DFT results

compound, space group, system, experiment, method, remark, result
YF3, Cmcm, -, "YF3 (Pnma): cohesive energy = 6.14 eV per atom (heats of formation); YF3 (orthorhombic YF3 type, Pnma): density = 5.069 g/cm³ (X-ray density, X-ray diffraction)", r2SCAN+rVV10, -, ρ_calc 5.13 g/cm3; energy relative to competing phases 27 meV/atom; atomisation energy per atom 6.27 eV/atom
Sr4Ag3Bi8, P-4m2, -, -, r2SCAN+rVV10, -, "ε″ (interband, 0.5 eV) 111; ε″ (interband, 0.75 eV) 50; ε″ (interband, 1 eV) 24; ε″ (interband, 1.25 eV) 12; ε″ (interband, 1.5 eV) 7.1; ε″ (interband, 2 eV) 4.5"
SrZrSi2O7, C2, (001)-plane biaxial strain: +1%, -, DFT (PBEsol), -, lowest optical phonon frequency at Γ (imaginary shown as negative) 49.25 cm⁻¹; ⟨ε∞⟩ 3.431; polarization-averaged long-wavelength refractive index 1.852
W2NiP3(100) slab, C2/m, a half-occupied layer of Ni termination above P, -, DFT (r2SCAN), -, WF 4.73 eV
MgZrWO6, P4_2nm, -, -, DFT (r2SCAN), -, distance between the nearest tungsten and oxygen atoms 1.91 Å; distance between the nearest magnesium and oxygen atoms 2.08 Å; distance between the nearest zirconium and oxygen atoms 2.08 Å
Zr16CoSi7, I422, dilute solid solution of cobalt, -, DFT (r2SCAN), -, dissolution energy of the dopant 0.15 eV; enthalpy of solution of the dopant at saturation 0.79 eV; dopant relaxation volume -1.3 Å3; vacancy–solute binding energy Eb -0.04 eV
HoHSe, P-6m2, -, -, DFT (r2SCAN), -, ΔE(VB1–VB2) 1.02 eV
Y3InC3, Pmma, -, -, DFT (r2SCAN), -, elastic constant C11 129 GPa; elastic constant C12 43.2 GPa; elastic constant C13 55.3 GPa; elastic constant C22 161 GPa; elastic constant C23 48.6 GPa; elastic constant C33 181 GPa
Mn5Fe2Co3, P4/mmm, -, -, DFT-LDA, -, spin polarisation near the Fermi level 76.57 %; largest single-site spin moment (m_max) 2.841 μ_B
NaTlMnBr4, P2_1/m, -, -, r2SCAN+U+rVV10, -, Vzz(Na) -0.51 ×10²¹ V/m²; sodium electric field gradient (EFG) asymmetry parameter 0.48; magnitude of CQ(Na) 1.27 MHz; highest nuclear quadrupole resonance frequency of sodium 0.660 MHz; Vzz(Tl) -7.04 ×10²¹ V/m²; thallium electric field gradient (EFG) asymmetry parameter 0.45
HfInS2, R-3m, -, -, DFT-LDA, doubtful: it includes the strain energy of another functional's geometry, formation energy per atom -1.23 eV/atom
Tb5Ge3C, P6_3/mcm, -, -, DFT (r2SCAN), -, dω/dP of the highest-frequency phonon 6.0 cm-1/GPa; mode gamma of the highest-energy phonon 0.86; minimum mode Grüneisen parameter γ_min (ω ≥ 50 cm-1) 0.4; bulk modulus 81 GPa
SiP4H8, P2_1/c, -, -, r2SCAN+rVV10, -, energy above the hull (EAH) 22 meV/atom; atomisation energy per atom 2.93 eV/atom; ρ_calc 1.41 g/cm3
beta-RbCrCl3, C2/m, "(100) surface, 18.0 Å film", -, DFT (PBEsol), not the ground state, surface energy γ 0.12 J/m2
Ra2LaMoO6, C2/m, -, -, r2SCAN+U, -, valence-band separation Ev1 − Ev2 within the VBM spin channel 1.54 eV
Sc3In3HfSe8, R-3m, -, -, DFT (r2SCAN), -, calculated smallest valence-to-conduction band gap at the same k-point 0.232 eV